First-principles data

## La$_2$Cu$_7$Al$_3$ (P2/m, no. 10)
DFT (r2SCAN) results
shortest Cu–Al distance: 2.55 Å
nearest-neighbour spacing d(Cu–Cu): 2.56 Å
shortest La–Cu distance: 2.98 Å

## La$_2$RuRh$_3$ (P6$_3$/mmc, no. 194)
DFT (r2SCAN) results
shortest Ru–Rh distance: 2.69 Å
shortest La–Rh distance: 3.15 Å

## ZnV$_2$Se$_4$ (I4$_1$/amd, no. 141)
DFT (r2SCAN) results
shortest Zn–Se distance: 2.43 Å
shortest V–Se distance: 2.56 Å

## K$_3$Li(SeO$_4$)$_2$ (P$\bar{3}$m1, no. 164)
DFT (r2SCAN) results
shortest Se–O distance: 1.63 Å
shortest Li–O distance: 2.23 Å
shortest K–O distance: 2.57 Å

## Y$_2$RhPt$_3$In$_2$ (P3m1, no. 156)
DFT (r2SCAN) results
shortest Rh–In distance: 2.72 Å
shortest Pt–In distance: 2.75 Å
shortest Y–Pt distance: 2.97 Å
shortest Y–Rh distance: 2.97 Å

## CaMgGeCl$_6$ (P4$_2$nm, no. 102)
r2SCAN+rVV10 results
shortest Mg–Cl distance: 2.50 Å
shortest Ge–Cl distance: 2.65 Å
shortest Ca–Cl distance: 2.71 Å

## Ni$_2$Ti$_3$V(PO$_4$)$_6$ (P1, no. 1)
r2SCAN+U results
shortest P–O distance: 1.50 Å
shortest Ti–O distance: 1.86 Å
shortest V–O distance: 1.94 Å
shortest Ni–O distance: 2.10 Å

## TiSnSe$_4$ (P2/m, no. 10)
r2SCAN+rVV10 results
shortest Ti–Se distance: 2.58 Å
shortest Sn–Se distance: 2.68 Å

## VNi$_3$Pd$_{12}$ (P4/mmm, no. 123)
DFT (r2SCAN) results
shortest Ni–Pd distance: 2.70 Å
nearest-neighbour spacing d(Pd–Pd): 2.70 Å
shortest V–Pd distance: 2.71 Å

## C$_{12}$H$_{15}$ClN$_2$OS (P$\bar{1}$, no. 2)
r2SCAN+rVV10 results
shortest C–S distance: 1.76 Å

## ScZn$_4$Ga$_2$ (Cmmm, no. 65)
DFT (r2SCAN) results
nearest-neighbour spacing d(Ga–Ga): 2.36 Å
shortest Zn–Ga distance: 2.50 Å
shortest Sc–Ga distance: 3.01 Å

## Ac$_2$MgCrO$_6$ (P2$_1$/c, no. 14)
r2SCAN+U results
shortest Cr–O distance: 1.89 Å
shortest Mg–O distance: 2.02 Å
shortest Ac–O distance: 2.61 Å

## Gd$_2$VZnAs$_2$O$_2$ (P$\bar{4}$m2, no. 115)
DFT (r2SCAN) results
shortest Gd–O distance: 2.28 Å
shortest V–As distance: 2.54 Å
shortest Zn–As distance: 2.54 Å

## Sc$_3$HfIr$_{12}$ (P4/mmm, no. 123)
DFT (r2SCAN) results
nearest-neighbour spacing d(Ir–Ir): 2.77 Å
shortest Sc–Ir distance: 2.77 Å
shortest Hf–Ir distance: 2.78 Å

## IrPt$_2$ (P$\bar{3}$m1, no. 164)
DFT (r2SCAN) results
shortest Ir–Pt distance: 2.73 Å

## NiPd4AlAs (P4/mmm)
DFT (r2SCAN) results
shortest Pd–As distance: 2.53 Å
shortest Ni–Pd distance: 2.63 Å
shortest Pd–Al distance: 2.63 Å

## Fr2RbIrF6 (Fm-3m)
DFT (r2SCAN) results
shortest Ir–F distance: 2.02 Å
shortest Rb–F distance: 2.66 Å
shortest Fr–F distance: 3.33 Å

## CsCl-type TiBe
DFT (r2SCAN) results
shortest Ti–Be distance: 2.54 Å

## K2Er4Cu4S9 (C2/m)
DFT (r2SCAN) results
shortest Cu–S distance: 2.32 Å
shortest Er–S distance: 2.65 Å
shortest K–S distance: 3.14 Å

## SrCdSbBr (R$\bar{3}$m, no. 166)
r2SCAN+rVV10 results
shortest Cd–Sb distance: 2.89 Å
shortest Sr–Br distance: 3.06 Å

## ZnGaAlSe$_4$ (I$\bar{4}$, no. 82)
DFT (r2SCAN) results
shortest Al–Se distance: 2.41 Å
shortest Ga–Se distance: 2.43 Å
shortest Zn–Se distance: 2.46 Å

## h-MnScO$_3$
r2SCAN+U results
shortest Mn–O distance: 1.88 Å
shortest Sc–O distance: 2.13 Å

## HgCd$_2$Te$_3$ (Cmc2$_1$, no. 36)
r2SCAN+rVV10 results
shortest Cd–Te distance: 2.82 Å
shortest Hg–Te distance: 2.83 Å

## Sc$_2$Ga$_2$Te (R$\bar{3}$m, no. 166)
DFT (r2SCAN) results
nearest-neighbour spacing d(Ga–Ga): 2.45 Å
shortest Sc–Ga distance: 2.80 Å
shortest Sc–Te distance: 2.98 Å